Within DFT (r2SCAN), ScCo2ZnGe2 [P-3m1] is found to have a field gradient Vzz (Sc) of -0.21 ×10²¹ V/m², a field gradient's asymmetry (Sc) of 0.79, a quadrupole coupling size (Sc) of 1.12 MHz, a highest NQR line (Sc) of 0.224 MHz, a field gradient Vzz (Co) of 2.68 ×10²¹ V/m² and a field gradient's asymmetry (Co) of 0.02.

Ca$_{4}$ScZn$_{5}$ intermetallic [P4/mmm] was studied in DFT (r2SCAN), where its field gradient Vzz (Sc) equals 2.29 ×10²¹ V/m², its field gradient's asymmetry (Sc) equals 0.00, its quadrupole coupling size (Sc) equals 12.2 MHz and its highest NQR line (Sc) equals 2.61 MHz.

Within DFT (r2SCAN), MgHf$_{2}$MnIr$_{2}$Al$_{2}$ [P$\bar{4}$m2] is found to have a field gradient Vzz (Mg) of -0.05 ×10²¹ V/m², a field gradient's asymmetry (Mg) of 0.00, a quadrupole coupling size (Mg) of 0.255 MHz, a highest NQR line (Mg) of 0.077 MHz and a field gradient Vzz (Hf) of 4.20 ×10²¹ V/m².

Within DFT (r2SCAN), Mg$_{2}$RhPt$_{5}$ intermetallic [Pbam] is found to have a field gradient Vzz (Mg) of -0.04 ×10²¹ V/m², a quadrupole coupling size (Mg) of 0.216 MHz, a highest NQR line (Mg) of 0.064 MHz, a field gradient Vzz (Rh) of -2.75 ×10²¹ V/m² and a field gradient's asymmetry (Rh) of 0.15.

Within r²SCAN+U+rVV10, FeAmI$_{6}$ (iron americium iodide) [C2/m] is found to have a field gradient Vzz (Fe) of -15.9 ×10²¹ V/m² and a field gradient's asymmetry (Fe) of 0.12.

Within r²SCAN+U+rVV10, (NH$_{4}$)$_{2}$Fe(C$_{2}$O$_{4}$)Cl$_{3}$·2H$_{2}$O [P2$_{1}$/m] is found to have a field gradient Vzz (Fe) of 2.14 ×10²¹ V/m², a field gradient's asymmetry (Fe) of 0.46, a field gradient Vzz (C) of 3.62 ×10²¹ V/m² and a field gradient's asymmetry (C) of 0.46.

RbPaOCl4 [C2/m] was studied in r²SCAN+rVV10, where its field gradient Vzz (Rb) equals 1.12 ×10²¹ V/m², its field gradient's asymmetry (Rb) equals 1, its quadrupole coupling size (Rb) equals 3.62 MHz, its highest NQR line (Rb) equals 2.09 MHz, its field gradient Vzz (Pa) equals 30.4 ×10²¹ V/m² and its field gradient's asymmetry (Pa) equals 0.99.

Within DFT (r2SCAN), Ac$_{2}$MgRhO$_{6}$ (actinium magnesium rhodium oxide) [P2$_{1}$/c] is found to have a field gradient Vzz (Ac) of -11.4 ×10²¹ V/m² and a field gradient's asymmetry (Ac) of 0.56.

Within DFT (r2SCAN), Sc$_{4}$HfAs$_{5}$ (scandium hafnium arsenide) [Immm] is found to have a field gradient Vzz (Hf) of -3.95 ×10²¹ V/m², a field gradient's asymmetry (Hf) of 0.79, a quadrupole coupling size (Hf) of 322 MHz and a highest NQR line (Hf) of 64.5 MHz.

Sc8As3PS4 [R-3m] was studied in DFT (r2SCAN), where its field gradient Vzz (As) equals 0.45 ×10²¹ V/m², its field gradient's asymmetry (As) equals 0.43, its quadrupole coupling size (As) equals 3.40 MHz, its highest NQR line (As) equals 1.75 MHz, its field gradient Vzz (P) equals 0.36 ×10²¹ V/m² and its field gradient's asymmetry (P) equals 0.00.

Within DFT (r2SCAN), lead metastannate [Fd$\bar{3}$m] is found to have a field gradient Vzz (Pb) of 29.6 ×10²¹ V/m², a field gradient's asymmetry (Pb) of 0.00, a field gradient Vzz (Sn) of 6.37 ×10²¹ V/m², a field gradient's asymmetry (Sn) of 0.00, a field gradient Vzz (O) of -5.96 ×10²¹ V/m² and a field gradient's asymmetry (O) of 0.23.

Within r²SCAN+U, Li$_{2}$PbPuBr$_{8}$ (lithium lead plutonium bromide) [P$\bar{1}$] is found to have a field gradient Vzz (Li) of 0.074 ×10²¹ V/m², a field gradient's asymmetry (Li) of 0.41, a quadrupole coupling size (Li) of 0.071 MHz, a highest NQR line (Li) of 0.037 MHz, a field gradient Vzz (Pb) of -17.5 ×10²¹ V/m² and a field gradient's asymmetry (Pb) of 0.81.

Within DFT (r2SCAN), ordered Ba$_{0.5}$Sr$_{0.5}$Si [Amm2] is found to have a field gradient Vzz (Ba) of -1.84 ×10²¹ V/m², a field gradient's asymmetry (Ba) of 0.96, a quadrupole coupling size (Ba) of 10.5 MHz, a highest NQR line (Ba) of 5.99 MHz, a field gradient Vzz (Sr) of 2.78 ×10²¹ V/m² and a field gradient's asymmetry (Sr) of 0.62.

Within DFT (r2SCAN), BaPt$_{4}$In intermetallic [F$\bar{4}$3m] is found to have a field gradient Vzz (Ba) of 0.00 ×10²¹ V/m² and a field gradient Vzz (In) of 0.00 ×10²¹ V/m².

Cs$_{2}$NaInI$_{6}$ (cesium sodium indium iodide) [Fm$\bar{3}$m] was studied in r²SCAN+rVV10, where its field gradient Vzz (Cs) equals 0.00 ×10²¹ V/m², its field gradient Vzz (Na) equals 0.00 ×10²¹ V/m², its field gradient Vzz (In) equals 0.00 ×10²¹ V/m², its field gradient Vzz (I) equals 39.7 ×10²¹ V/m², its field gradient's asymmetry (I) equals 0.00 and its quadrupole coupling size (I) equals 661 MHz.

NaSrLaF$_{6}$ (sodium strontium lanthanum fluoride) [P3] was studied in DFT (r2SCAN), where its field gradient Vzz (Na) equals 1.21 ×10²¹ V/m², its field gradient's asymmetry (Na) equals 0.00, its quadrupole coupling size (Na) equals 3.05 MHz, its highest NQR line (Na) equals 1.52 MHz, its field gradient Vzz (Sr) equals -0.96 ×10²¹ V/m² and its field gradient's asymmetry (Sr) equals 0.00.

Within DFT (r2SCAN), HfZr$_{2}$Au$_{6}$ intermetallic [C2/m] is found to have a field gradient Vzz (Hf) of 3.14 ×10²¹ V/m², a quadrupole coupling size (Hf) of 256 MHz, a highest NQR line (Hf) of 52.5 MHz, a field gradient Vzz (Zr) of 3.90 ×10²¹ V/m² and a field gradient's asymmetry (Zr) of 0.07.

Within DFT (r2SCAN), ZrTiRh$_{4}$Zn$_{2}$ intermetallic [P4/mmm] is found to have a field gradient Vzz (Zr) of 0.61 ×10²¹ V/m², a field gradient's asymmetry (Zr) of 0.00, a quadrupole coupling size (Zr) of 2.61 MHz, a highest NQR line (Zr) of 0.784 MHz, a field gradient Vzz (Ti) of -0.26 ×10²¹ V/m² and a field gradient's asymmetry (Ti) of 0.00.

Cu$_{2}$Au$_{2}$Zn$_{7}$ intermetallic [C2/m] was studied in DFT (r2SCAN), where its field gradient Vzz (Cu) equals -1.73 ×10²¹ V/m², its field gradient's asymmetry (Cu) equals 0.99, its quadrupole coupling size (Cu) equals 9.22 MHz and its highest NQR line (Cu) equals 5.32 MHz.

NbIn2 [P4/mmm] was studied in DFT (r2SCAN), where its field gradient Vzz (Nb) equals 3.53 ×10²¹ V/m², its field gradient's asymmetry (Nb) equals 0.00, its quadrupole coupling size (Nb) equals 27.3 MHz, its highest NQR line (Nb) equals 4.56 MHz, its field gradient Vzz (In) equals -11.1 ×10²¹ V/m² and its field gradient's asymmetry (In) equals 0.00.

Within r²SCAN+rVV10, Rb$_{5}$PtO$_{2}$Se [P4/mmm] is found to have a field gradient Vzz (O) of -8.40 ×10²¹ V/m², a field gradient's asymmetry (O) of 0.09, a quadrupole coupling size (O) of 5.20 MHz, a highest NQR line (O) of 1.56 MHz, a field gradient Vzz (Se) of 0.177 ×10²¹ V/m² and a field gradient's asymmetry (Se) of 0.26.

ordered MgSe$_{0.75}$S$_{0.25}$ [Pmn2$_{1}$] was studied in r²SCAN+rVV10, where its field gradient Vzz (S) equals -0.29 ×10²¹ V/m², its field gradient's asymmetry (S) equals 0.76, its quadrupole coupling size (S) equals 0.486 MHz and its highest NQR line (S) equals 0.265 MHz.

Within DFT (r2SCAN), Mg$_{3}$TiPt$_{4}$ intermetallic [Pmma] is found to have a field gradient Vzz (Ti) of -1.15 ×10²¹ V/m², a field gradient's asymmetry (Ti) of 0.42, a quadrupole coupling size (Ti) of 6.85 MHz and a highest NQR line (Ti) of 1.44 MHz.

Y$_{3}$ScAs$_{4}$ (yttrium scandium arsenide) [P2/c] was studied in DFT (r2SCAN), where its field gradient Vzz (Sc) equals -0.05 ×10²¹ V/m², its field gradient's asymmetry (Sc) equals 0.00, its quadrupole coupling size (Sc) equals 0.249 MHz and its highest NQR line (Sc) equals 0.053 MHz.

Within r²SCAN+U, CsCuRu$_{2}$O$_{8}$ (cesium copper ruthenium oxide) [R$\bar{3}$] is found to have a field gradient Vzz (Cs) of 7.81 ×10²¹ V/m², a field gradient's asymmetry (Cs) of 0.00, a quadrupole coupling size (Cs) of 0.648 MHz, a highest NQR line (Cs) of 0.139 MHz, a field gradient Vzz (Cu) of -0.49 ×10²¹ V/m² and a field gradient's asymmetry (Cu) of 0.00.

Nb$_{2}$AuC (niobium gold carbide) [R$\bar{3}$m] was studied in DFT (r2SCAN), where its field gradient Vzz (Nb) equals 3.57 ×10²¹ V/m², its field gradient's asymmetry (Nb) equals 0.00, its quadrupole coupling size (Nb) equals 27.7 MHz and its highest NQR line (Nb) equals 4.61 MHz.

Sc$_{2}$Mo$_{3}$Si$_{4}$ (scandium molybdenum silicide) [P2$_{1}$/c] was studied in DFT (r2SCAN), where its field gradient Vzz (Sc) equals -0.95 ×10²¹ V/m², its field gradient's asymmetry (Sc) equals 0.72, its quadrupole coupling size (Sc) equals 5.06 MHz and its highest NQR line (Sc) equals 1.03 MHz.

Within DFT (r2SCAN), VFe2Rh5 [Pbam] is found to have a field gradient Vzz (V) of 1.96 ×10²¹ V/m², a field gradient's asymmetry (V) of 0.20, a quadrupole coupling size (V) of 2.46 MHz, a highest NQR line (V) of 0.525 MHz, a field gradient Vzz (Fe) of 1.69 ×10²¹ V/m² and a field gradient's asymmetry (Fe) of 0.69.

Within DFT (r2SCAN), Ti$_{3}$NiIr$_{2}$ZnAl$_{2}$ [Amm2] is found to have a field gradient Vzz (Ni) of 3.28 ×10²¹ V/m², a field gradient's asymmetry (Ni) of 0.20, a quadrupole coupling size (Ni) of 12.8 MHz, a highest NQR line (Ni) of 6.46 MHz, a field gradient Vzz (Zn) of 3.92 ×10²¹ V/m² and a field gradient's asymmetry (Zn) of 0.34.

Within DFT (r2SCAN), KPtPaS$_{3}$ (potassium platinum protactinium sulfide) [Cmcm] is found to have a field gradient Vzz (K) of -0.76 ×10²¹ V/m², a field gradient's asymmetry (K) of 0.52, a quadrupole coupling size (K) of 1.11 MHz and a highest NQR line (K) of 0.582 MHz.

Y$_{6}$Ru$_{5}$Zn intermetallic [Immm] was studied in DFT (r2SCAN), where its field gradient Vzz (Zn) equals 1.31 ×10²¹ V/m², its field gradient's asymmetry (Zn) equals 0.14, its quadrupole coupling size (Zn) equals 3.86 MHz and its highest NQR line (Zn) equals 1.15 MHz.

Within DFT (r2SCAN), NbFeRh$_{2}$ intermetallic [P4/mmm] is found to have a field gradient Vzz (Nb) of -0.09 ×10²¹ V/m², a field gradient's asymmetry (Nb) of 0.00, a quadrupole coupling size (Nb) of 0.732 MHz, a highest NQR line (Nb) of 0.122 MHz, a field gradient Vzz (Fe) of 5.47 ×10²¹ V/m² and a field gradient's asymmetry (Fe) of 0.00.